Simulation summary

tetragonal manganese cadmium silicide Mn<sub>2</sub>CdSi in P4/mmm, (110) face, film 3.9 angstroms in thickness | PBEsol | mean distance to the nearest neighbour 2.521 Å | distance between the film's outermost nuclei 2.404 Å | shortest distance between two atoms 2.403 Å
tetragonal strontium zinc nitride Sr<sub>2</sub>ZnN<sub>2</sub> in I4/mmm, lattice parameters set to Ca<sub>2</sub>ZnN<sub>2</sub> values | PBEsol | mean distance to the nearest neighbour 2.066 Å | mean distance from the Sr site to its 5 nearest neighbours 2.510 Å
TaMoS3Se in P-3m1, +2.4% uniaxial strain along [11-20], other dimensions held | PBE+D3(BJ) | mean distance to the nearest neighbour 2.453 Å | shortest distance from S to its first shell of neighbours 2.422 Å | longest distance from S to its first shell of neighbours 2.452 Å
Ruddlesden-Popper strontium orthotitanate, uniaxial strain ∥ [001]: -1.5%, transverse dimensions constant | PBEsol | mean distance to the nearest neighbour 2.082 Å | shortest distance from Ti to its first shell of neighbours 1.938 Å | longest distance from Ti to its first shell of neighbours 1.966 Å
D022 Pd<sub>3</sub>Nb in I4/mmm, shear strain of +3.6% between the [001] and [110] directions | PBEsol | mean distance to the nearest neighbour 2.739 Å | shortest distance from Pd to its first shell of neighbours 2.736 Å | longest distance from Pd to its first shell of neighbours 2.816 Å
ScYN2 in R3m, on the lattice of ScInN2 | PBEsol | mean distance to the nearest neighbour 2.078 Å | mean distance from the Y site to its 4 nearest neighbours 2.175 Å
orthorhombic Al<sub>3</sub>As<sub>2</sub>Sb in Imm2, (010) face, film 12.4 angstroms in thickness | PBEsol | mean distance to the nearest neighbour 2.486 Å | distance between the film's outermost nuclei 10.82 Å | shortest distance between two atoms 2.452 Å
orthorhombic lithium carbide LiC in Immm, (001) biaxial strain, ε<sub>∥</sub> = +1.6%, ε<sub>⊥</sub> = 0 | PBEsol | mean distance to the nearest neighbour 1.735 Å | shortest distance from C to its first shell of neighbours 1.261 Å | longest distance from C to its first shell of neighbours 1.261 Å
tetragonal zirconium dioxide in I4<sub>1</sub>/amd, lattice parameters set to TiO<sub>2</sub> values | PBEsol | mean distance to the nearest neighbour 1.921 Å | mean distance from the Zr site to its 6 nearest neighbours 1.957 Å
tetragonal platinum germanide PtGe<sub>4</sub> in P4/nbm, (101) face, film 5.7 angstroms in thickness | PBEsol | mean distance to the nearest neighbour 2.515 Å | distance between the film's outermost nuclei 4.441 Å | shortest distance between two atoms 2.473 Å
hexagonal tungsten vanadium nitride W<sub>2</sub>VN<sub>3</sub> in P-6m2, lattice parameters set to Nb<sub>2</sub>VN<sub>3</sub> values | PBEsol | mean distance to the nearest neighbour 2.154 Å | mean distance from the W site to its 6 nearest neighbours 2.180 Å
orthorhombic titanium platinum germanide TiPtGe<sub>2</sub> in Pmc2<sub>1</sub>, (010) face, film 19.4 angstroms in thickness | PBE | mean distance to the nearest neighbour 2.559 Å | distance between the film's outermost nuclei 17.73 Å | shortest distance between two atoms 2.473 Å
trigonal Au-Cu-Sn compound AuCuSn<sub>2</sub> in P312, (11-20) face, film 3.7 angstroms in thickness | r2SCAN | mean distance to the nearest neighbour 2.635 Å | distance between the film's outermost nuclei 2.657 Å | shortest distance between two atoms 2.605 Å
cubic Fe-Ir compound FeIr<sub>3</sub> in Pm-3m, (111) face, film 4.3 angstroms in thickness | PBEsol (remark: doubtful) | mean distance to the nearest neighbour 2.506 Å | distance between the film's outermost nuclei 2.083 Å | shortest distance between two atoms 2.506 Å
cubic zinc sulphide in F-43m, lattice parameters set to ZnSe values | PBEsol | mean distance to the nearest neighbour 2.438 Å | mean distance from the S site to its 4 nearest neighbours 2.438 Å
rhombohedral Al<sub>5</sub>P<sub>4</sub>As in R3m, (11-20) face, film 3.9 angstroms in thickness | LDA | mean distance to the nearest neighbour 2.294 Å | distance between the film's outermost nuclei 2.590 Å | shortest distance between two atoms 2.279 Å
triclinic Sb<sub>4</sub>Se<sub>3</sub>Te<sub>3</sub> in P-1, sheet, N = 2 layers | PBE+D3(BJ) | mean distance to the nearest neighbour 2.875 Å | height between the outermost atoms 17.54 Å | mean spacing of the layers 9.946 Å
cubic strontium telluride in Fm-3m, lattice parameters set to BaTe values | PBEsol | mean distance to the nearest neighbour 3.475 Å | mean distance from the Sr site to its 6 nearest neighbours 3.475 Å
tetragonal palladium zirconium silicide Pd<sub>2</sub>ZrSi<sub>2</sub> in I4/mmm, lattice parameters set to Fe<sub>2</sub>ZrSi<sub>2</sub> values | PBEsol | mean distance to the nearest neighbour 2.334 Å | mean distance from the Pd site to its 4 nearest neighbours 2.285 Å
trigonal Cd<sub>4</sub>Mg<sub>2</sub>S<sub>3</sub>Se<sub>3</sub> in P3m1, lattice parameters set to Mg<sub>2</sub>Zn<sub>4</sub>S<sub>3</sub>Se<sub>3</sub> values | r2SCAN | mean distance to the nearest neighbour 2.406 Å | mean distance from the Cd site to its 4 nearest neighbours 2.448 Å
cubic Zr-Mo compound ZrMo<sub>2</sub> in Fd-3m, lattice parameters set to ZrZn<sub>2</sub> values | PBEsol | mean distance to the nearest neighbour 2.721 Å | mean distance from the Mo site to its 6 nearest neighbours 2.573 Å
monoclinic AlIn<sub>3</sub>Sb<sub>2</sub>As<sub>2</sub> in C2, (100) biaxial strain, ε<sub>∥</sub> = +1.6%, ε<sub>⊥</sub> = 0 | r2SCAN | mean distance to the nearest neighbour 2.624 Å | shortest distance from In to its first shell of neighbours 2.683 Å | longest distance from In to its first shell of neighbours 2.861 Å
4H-ZnSe in P63mc, (10-10) surface, 10.3 Å film | r2SCAN | mean distance to the nearest neighbour 2.386 Å | distance between the film's outermost nuclei 9.742 Å | shortest distance between two atoms 2.289 Å
orthorhombic La-Au compound LaAu in Cmcm, (010) face, film 11.4 angstroms in thickness | PBEsol | mean distance to the nearest neighbour 3.086 Å | distance between the film's outermost nuclei 8.694 Å | shortest distance between two atoms 3.028 Å